First-principles data

CuPt-ordered Ga2PAs in R3m, No. 160 | SevenNet-0+D3(BJ) (machine-learned potential) | unit-cell volume (hexagonal axes): 257.0 Å³ | number of formula units Z: 3
hexagonal Ni2P in P-62m, No. 189 | HSEsol | cell volume: 94.05 Å³ | number of atoms in the cell: 9
B20 CoSi in P213 | vdW-DF-cx | unit cell volume (Z = 4): 85.91 Å³
cubic Cs2NiBr6 in Fm-3m, No. 225 | DFT (PBE) | unit-cell volume: 1301 Å³ | number of atoms in the cell: 36
Mg2ZnHgS4 in P-42m | hybrid DFT (HSE06) | cell volume V (8 atoms): 181.7 Å³
rhombohedral Cs6PaO6 in R-3, No. 148 | r2SCAN+rVV10 | cell volume V (hexagonal axes, Z = 3): 958.6 Å³
tetragonal CaCoN in P4_2/mmc, No. 131 | DFT (PBEsol) | unit cell volume (6 atoms): 85.74 Å³
trigonal ZnSiN2 in P3m1, No. 156 | DFT (PBEsol) | volume of the unit cell: 41.84 Å³ | number of atoms in the cell: 4
tetragonal PdAuAgCu in P4mm, No. 99 | MS-PBEl | unit-cell volume: 60.18 Å³ | number of formula units Z: 1
orthorhombic YThOsGa in Amm2, No. 38 | DFT (r2SCAN) | unit cell volume (8 atoms): 187.0 Å³
tetragonal HfZr3Mo4N4 in I4mm, No. 107 | DFT (PBEsol) | cell volume V: 314.6 Å³ | number of formula units Z: 2
In4N2PBi in P3m1 | DFT (PBEsol) | unit cell volume (8 atoms): 174.4 Å³
rhombohedral Sc2Al3Ge in R-3m, No. 166 | DFT (r2SCAN) | volume of the conventional unit cell (hexagonal axes): 317.0 Å³ | number of formula units Z: 3
cubic ZrO2 in Fm-3m, No. 225 | r2SCAN+rVV10 | unit cell volume: 131.0 Å³ | number of atoms in the cell: 12
hübnerite (MnWO4) | optB86b-vdW | unit-cell volume (12 atoms): 135.8 Å³
Cd2ZnTe3 in I-4m2 | Stillinger-Weber (force field) | unit cell volume (Z = 2): 383.9 Å³
orthorhombic HfTeO5 in Pnma, No. 62 | DFT (PBE) | cell volume V: 539.2 Å³ | number of formula units Z: 4
Sr2PaO4 in Pbam | r2SCAN+rVV10 | unit cell volume: 228.9 Å³ | number of formula units Z: 2
tetragonal KNaLi2Te2 in P4mm, No. 99 | DFT (PBEsol) | volume of the conventional unit cell: 161.3 Å³ | number of formula units Z: 1 | volume per atom: 26.89 Å³
monoclinic CdIn2SnAs3P in Cc, No. 9 | DFT (r2SCAN) | volume of the conventional unit cell (Z = 4): 887.9 Å³ | volume per atom: 27.75 Å³
SrSn5 in P6/mmm | DFT (r2SCAN) | unit cell volume (6 atoms): 172.3 Å³ | volume per atom: 28.72 Å³
Hf2W2C3 in C2/m | MACE-MPA-0 (machine-learned potential) | volume of the unit cell (14 atoms): 179.9 Å³
orthorhombic Sr2BiTaO6 in Amm2, No. 38 | MACE-MPA-0 (machine-learned potential) | volume of the conventional unit cell (20 atoms): 486.5 Å³
rhombohedral TlNbTe2 in R3m, No. 160 | vdW-DF3-opt2 | cell volume (hexagonal axes): 328.3 Å³ | number of atoms in the cell: 12
hexagonal ScNi3Si2 in P6/mmm, No. 191 | DFT (r2SCAN) | cell volume V: 77.16 Å³ | number of formula units Z: 1
monoclinic Sn4ZnPbS2Te4 in Cm, No. 8 | DFT (r2SCAN) | volume of the conventional unit cell: 757.5 Å³ | number of formula units Z: 2 | volume per atom: 31.56 Å³
tetragonal RbAlTe2 in I4/mcm, No. 140 | r2SCAN+rVV10 | unit cell volume: 539.0 Å³ | number of atoms in the cell: 16 | volume per atom: 33.69 Å³
tetragonal MgVRh4Ga2 in P4/mmm, No. 123 | MACE-MPA-0 (machine-learned potential) | unit cell volume: 113.2 Å³ | number of formula units Z: 1
wurtzite AlAs | PET-OMAD-S (machine-learned potential) | unit cell volume (4 atoms): 91.57 Å³
orthorhombic BaSrHfTiO6 in Pmm2, No. 25 | PET-MAD-S 1.6 (machine-learned potential) | cell volume V: 134.1 Å³ | number of atoms in the cell: 10 | volume per atom: 13.41 Å³
tetragonal BaMgIn3 in I4mm, No. 107 | DFT (PBEsol) | cell volume V: 286.3 Å³ | number of atoms in the cell: 10
rhombohedral ZrTiNb2N4 in R3m, No. 160 | DFT (PBEsol) | conventional cell volume (hexagonal axes): 252.2 Å³ | number of atoms in the cell: 24